According to HSE06, NaSnH in Ama2 has a unit cell volume (12 atoms) of 263.7 Å³.
At the SevenNet-l3i5 (machine-learned potential) level, BiRuO3 in R3c shows a cell volume V (hexagonal axes, Z = 6) of 384.2 Å³ and a volume per atom of 12.81 Å³.
At the PBEsol level, AgCd₂Li₉ in #164 shows a cell volume V (Z = 1) of 206.5 Å³.
At the MACE-MPA-0 (machine-learned potential) level, CoNi₆Pd in #123 shows a unit cell volume (8 atoms) of 92.54 Å³.
According to HSE06, CaMnSi2O6 in R-3 has a unit cell volume (hexagonal axes) of 383.9 Å³, a number of formula units Z of 3 and a volume per atom of 12.80 Å³.
According to r²SCAN, ordered In₀.₅Ga₀.₂₅Al₀.₂₅Sb in #25 has a cell volume (8 atoms) of 256.7 Å³.
At the rVV10 level, BrGa in #12 shows a unit cell volume of 257.4 Å³, a number of atoms in the cell of 8 and a volume per atom of 32.17 Å³.
At the r²SCAN level, Na2W2O7 in Cmc21 shows a conventional cell volume (44 atoms) of 552.6 Å³.
At the r²SCAN level, C₂SiTi in #156 shows a volume of the conventional unit cell (Z = 1) of 46.67 Å³.
According to PBE, ClCsFRb in #99 has a cell volume V (Z = 1) of 142.6 Å³.
According to PBE, Li2RhScO4 in P-3m1 has a unit cell volume (Z = 1) of 99.25 Å³ and a volume per atom of 12.41 Å³.
At the r²SCAN level, Pb₂V₃W₂ in #139 shows a volume of the conventional unit cell (14 atoms) of 264.9 Å³.
According to r²SCAN, InZr₃ in #51 has a cell volume V of 715.8 Å³ and a number of atoms in the cell of 32.
According to PBE+D3(BJ), PtS₂ in #164 has a unit cell volume (Z = 1) of 51.77 Å³ and a volume per atom of 17.26 Å³.
At the r²SCAN level, K₆Nb₅O₂₈V₅ in #157 shows a unit-cell volume of 653.8 Å³ and a number of formula units Z of 1.
At the PET-OMat-S (machine-learned potential) level, AsCd₂I in #160 shows a unit cell volume (hexagonal axes) of 429.3 Å³ and a number of atoms in the cell of 12.